According to WC, LiAg2Ge [Fm-3m] has a density of states within about 0.2 eV of the Fermi level of 0.250 states/eV per atom and a mean Fermi velocity of 10.02 10⁵ m/s.

According to r2SCAN+SOC, ordered TaW0.8Mo0.2 [P4/mmm, tetragonal] (uniaxial [110] strain of +1.5%) has a density of states within about 0.2 eV of the Fermi level of 0.691 states/eV per atom.

At the MS2 level, Au2Cu [I4/mmm, tetragonal] shows a density of states within about 0.2 eV of the Fermi level of 0.306 states/eV per atom and a mean Fermi velocity of 10.43 10⁵ m/s.

At the MS2 level, D022 ZrAl3 [I4/mmm, tetragonal] shows a density of states within about 0.2 eV of the Fermi level of 0.335 states/eV per atom and a mean Fermi velocity of 6.100 10⁵ m/s.

According to DFT-r2SCAN, Ti2WCu6 [P6/mmm, hexagonal] has a density of states within about 0.2 eV of the Fermi level of 0.358 states/eV per atom.

At the DFT-r2SCAN level, TiRh3In2 [P4/mmm] shows a density of states within about 0.2 eV of the Fermi level of 0.439 states/eV per atom, a Drude plasma energy (mean over directions) of 3.790 eV, a Drude plasma energy (in the basal plane) of 2.929 eV, a Drude plasma energy (along c) of 5.093 eV, a resistivity times mean free path, ρλ (mean over directions) of 17.20 10⁻¹⁶ Ω m² and a resistivity times mean free path, ρλ (in the basal plane) of 26.06 10⁻¹⁶ Ω m².

According to DFT-PBEsol, a (110) slab of SrY4In5 [P4/mmm, tetragonal] (film thickness 10.6 Å) has a density of states within about 0.2 eV of the Fermi level of 0.676 states/eV per atom.

At the MS2 level, Ba4AsSe3 [Pm-3m, cubic] shows a density of states within about 0.2 eV of the Fermi level of 0.568 states/eV per atom.

According to r2SCAN-L, blue gold (AuIn2) (-0.5% (110) biaxial strain) has a density of states within about 0.2 eV of the Fermi level of 0.355 states/eV per atom, a mean Fermi velocity of 11.51 10⁵ m/s, an energy relative to the unstrained cell of 0.129 meV/atom and a mean in-plane stress, positive in tension of -0.164 GPa.

According to DFT-PBEsol, a (100) slab of Co2PtPd [P4/nmm, tetragonal] (film thickness 6.6 Å) has a density of states within about 0.2 eV of the Fermi level of 1.268 states/eV per atom, a spin polarisation near the Fermi level of -66.98 % and a largest spin moment on one atom of 2.059 μB.

According to DFT-HSE06, ScPtAu [I4mm] has a density of states within about 0.2 eV of the Fermi level of 0.413 states/eV per atom and a mean Fermi velocity of 5.860 10⁵ m/s.

According to DFT-PBEsol, WNi7 [P-6m2] (remark: doubtful: the average over energy may be far from the value at the Fermi level itself, and can even change the other way) has a density of states within about 0.2 eV of the Fermi level of 0.996 states/eV per atom.

According to DFT-HSE06, Nb2Ru [I4/mmm, tetragonal] has a density of states within about 0.2 eV of the Fermi level of 0.559 states/eV per atom and a mean Fermi velocity of 5.448 10⁵ m/s.

According to DFT-r2SCAN, AlTiPt6 [P4/mmm] has a density of states within about 0.2 eV of the Fermi level of 0.486 states/eV per atom.

According to DFT-r2SCAN, a film, in (001) orientation, of AuAg4 (~10 Å slab cut parallel to {100} of the cubic parent structure, with Li occupying the outermost Ag sites) has a density of states within about 0.2 eV of the Fermi level of 0.326 states/eV per atom.

At the DFT-r2SCAN level, Y3Au2Si [P4/mmm, tetragonal] shows a density of states within about 0.2 eV of the Fermi level of 0.602 states/eV per atom, a Drude plasma energy (mean over directions) of 4.384 eV, a Drude plasma energy (in the basal plane) of 4.691 eV, a Drude plasma energy (along c) of 3.695 eV, a resistivity times mean free path, ρλ (mean over directions) of 15.48 10⁻¹⁶ Ω m² and a resistivity times mean free path, ρλ (in the basal plane) of 13.06 10⁻¹⁶ Ω m².